DFT results

SnP2O7 in P-1, electrons | r²SCAN with spin–orbit coupling | thermopower at 600 K for a doping level of 1e+18 cm⁻³ -532 μV K⁻¹ | thermopower at 600 K for a doping level of 1e+19 cm⁻³ -336 μV K⁻¹ | thermopower at 600 K for a doping level of 1e+20 cm⁻³ -154 μV K⁻¹ | thermopower at 600 K for a doping level of 1e+21 cm⁻³ -37 μV K⁻¹
Sc-Zn-Al compound ScZn2Al in P4/mmm | LDA | wavenumber of the lowest-lying optical phonon at the Brillouin zone centre (negative if imaginary) 113.8 1/cm
Ir3V2O10 in P42/mnm, double counting: following, bands: pbesol, kelvin: 600 | PBEsol+DMFT at 600 K | magnetic-ion character at the poorer band edge in DMFT, set to 0 if gapless or if a wide band determines the gap 0.00 % | quasiparticle renormalization factor Z (DMFT) 0.46
C6H4CdN2O4S3 in P2_12_12_1 | r²SCAN+rVV10 | principal EFG component V_zz at the Cd site 6.84 ×10²¹ V/m² | asymmetry parameter of the electric field gradient at Cd 0.59